Ba1 F1 Se2 Y1 (space group P4/mmm) by r2SCAN+rVV10 => electron density of states mass 0.47 m_e, effective density of conduction states at 300 K 8.1e+18 per cm³, distance to the next conduction band 0.32 eV, hole mass 0.51 m_e, hole density of states mass 0.62 m_e, effective density of valence states at 300 K 1.2e+19 per cm³
Br6 Co1 Cu1 Rb2 (space group P-1) by r2SCAN+U+rVV10 => electron density of states mass 3.8 m_e, effective density of conduction states at 300 K 1.9e+20 per cm³, distance to the next conduction band of its spin 3.26 eV, distance to the conduction bottom of the other spin 1.53 eV, hole mass 0.96 m_e, hole density of states mass 1.0 m_e
Ag4 Sr1 Zn1 (space group P-6m2), silver-site copper (8-fold site), 1 out of 24 by PET-OMat-S (machine-learned potential) => substitution energy 0.2 eV
Mo2 S4 V1 (space group C2/c) by r²SCAN => bulk modulus 102 GPa
Ba1 In6 Sr5 (space group Cmmm) by r²SCAN => wavelength (dip in reflectance) 600 nm, reflectance (dip in reflectance) 54 %
Tm5S7 (space group C2/m), (10-2) surface by r2SCAN+rVV10 => surface energy 0.8 J/m²
Ba2 O3 Zn1 (space group P-3m1) by rMS-RPBEl => formation energy -1.8 eV per atom
Ca1 O1 Se1 Zn1 (space group P6_3mc), 300 K by r²SCAN => frequency below which heat is carried in 100 nm grains (50%) 77 cm-1, frequency below which heat is carried in 100 nm grains (90%) 237 cm-1